First-principles data

crystal  space group  functional  result
Cd₅S₂Se₃  Imm2  PBEsol  unit cell volume 533.9 Å³; number of formula units Z 2
Mg5Zn4Ga  P4/mmm  r2SCAN  unit cell volume (Z = 1) 176.3 Å³
ilmenite NiTiO₃  R-3  r2SCAN+U  unit cell volume (hexagonal axes) 303.6 Å³; number of atoms in the cell 30
Mn₃Cr₂Nb(PO₄)₆  P1  r2SCAN+U  unit cell volume (36 atoms) 436.7 Å³
CuPt-ordered In₀.₅Al₀.₅P  -  PET-OMAD-S (machine-learned potential)  unit cell volume (hexagonal axes, 12 atoms) 273.9 Å³
defect chalcopyrite HgGa₂Te₄  I-4  PBEsol  unit cell volume (Z = 2) 437.3 Å³
ZrMoN₂  P-6m2  PET-MAD-S 1.6 (machine-learned potential)  unit cell volume (4 atoms) 44.44 Å³
BaRuN₃  C2/m  PET-OMAD-S (machine-learned potential)  unit cell volume 380.4 Å³; number of formula units Z 4
CaAuP  P-6m2  r2SCAN  unit cell volume 63.00 Å³; number of formula units Z 1
WRu₄Al₃  Im-3m  r2SCAN  unit cell volume (16 atoms) 218.9 Å³
hexagonal MoP  -  CHGNet 0.3.0 (machine-learned potential)  unit cell volume (Z = 1) 29.18 Å³
NaPrTe₂  R-3m  PBE  unit cell volume (hexagonal axes, Z = 3) 412.6 Å³
Ag₂GaBSe₄  I-4  PBEsol  unit cell volume (Z = 2) 342.4 Å³; volume per atom 21.40 Å³
Ta₂Al  P-62m  HSE06  unit cell volume (Z = 2) 104.4 Å³; volume per atom 17.39 Å³
Au2NiSn  Fm-3m  PBEsol  unit cell volume 263.4 Å³; number of formula units Z 4
ZrTi₂Pt₄Sb₄  I-42m  r2SCAN  unit cell volume (Z = 2) 484.0 Å³; volume per atom 22.00 Å³
Tc₃P  C2/m  r2SCAN  unit cell volume (Z = 4) 212.3 Å³
VMoSiGe₃  Cm  BEEF-vdW  unit cell volume (24 atoms) 351.7 Å³
PbFCl-type LaSF  -  r2SCAN  unit cell volume (Z = 2) 114.6 Å³
ZrTiV₄Ge₄  P4/m  r2SCAN  unit cell volume 151.5 Å³; number of formula units Z 1
In  Im-3m  r2SCAN  unit cell volume 53.19 Å³; number of atoms in the cell 2
ordered Mg₀.₂₅Zn₀.₇₅O  R3m  PET-OMAD-S (machine-learned potential)  unit cell volume (hexagonal axes) 283.9 Å³; number of atoms in the cell 24
Ca₂HgZnTe₄  R3m  LDA  unit cell volume (hexagonal axes) 846.1 Å³; number of formula units Z 3
K2LuAgI6  Fm-3m  PBEsol  unit cell volume 1610 Å³; number of formula units Z 4; volume per atom 40.25 Å³